Calculated properties

compound  symmetry  theory  result
Pd13Si2  P-1  r²SCAN  cell volume V (Z = 1) 220.7 Å³
CoRh3Ga4  P4/mmm  r²SCAN  unit cell volume (Z = 1) 105.0 Å³; volume per atom 13.12 Å³
hcp Tb  P63/mmc  HSE  volume of the unit cell 67.36 Å³; number of atoms in the cell 2; volume per atom 33.68 Å³
ScPdAs  F-43m  MS2  unit-cell volume 225.3 Å³; number of atoms in the cell 12
Ti2CN  R-3m  PET-MAD-S 1.6 (machine-learned potential)  volume of the unit cell (hexagonal axes) 237.7 Å³; number of formula units Z 6
Mg3ZnN  Pm-3m  GGA-PBEsol  cell volume (Z = 1) 76.80 Å³
LiYSe2  R-3m  PET-OMAD-S (machine-learned potential)  unit cell volume (hexagonal axes) 266.6 Å³; number of formula units Z 3
ZnInF6  R-3  PET-OMAD-S (machine-learned potential)  cell volume V (hexagonal axes, Z = 3) 328.1 Å³
Au5Ag  P-6m2  vdW-DF  unit cell volume 115.8 Å³; number of atoms in the cell 6
Zr3Ti3Ta2N2  Fmmm  rev-vdW-DF2  cell volume (40 atoms) 645.8 Å³
Fe2O2(CO3)  Cc  GGA-PBE  cell volume V (32 atoms) 370.2 Å³; volume per atom 11.57 Å³
Rb2LaBiS4  P2/m  r2SCAN+SOC  unit cell volume (8 atoms) 239.5 Å³